DFT results

crystal & space group & theory & field gradient Vzz (Cr) [×10²¹ V/m²] & field gradient's asymmetry (Cr) & quadrupole coupling size (Cr) [MHz] & highest NQR line (Cr) [MHz] & field gradient Vzz (Si) [×10²¹ V/m²] & field gradient's asymmetry (Si) \\
\hline
CrSi2 & I4/mmm & r2SCAN & -4.48 & 0.00 & 16.2 & 8.12 & -1.54 & 0.00 \\